DFT results

[DFT-PBEsol] cubic Tl2MgZnH6 in Fm-3m, #225: unit cell volume (40 atoms) = 476.9 Å³
[r2SCAN+rVV10] tetragonal CsAuO in I4/mmm, #139: unit cell volume = 624.9 Å³, number of atoms in the cell = 24